orthorhombic YO(NO3) (yttrium oxynitrate) (space group Pcca, orthorhombic)
functional: r2SCAN+rVV10
B/G: 1.55
longitudinal sound velocity: 5.48 km/s
transverse elastic wave velocity vt: 3.22 km/s
average sound velocity: 3.57 km/s
Debye temperature (ΘD): 473 K
glass limit of κ_lat: 1.3 W m-1 K-1

orthorhombic SrRhZn2 (space group Cmcm, orthorhombic)
functional: r2SCAN
L*: 82
CIELAB red-green coordinate a*: -1
b* coordinate in CIELAB colour space: 4
C*: 4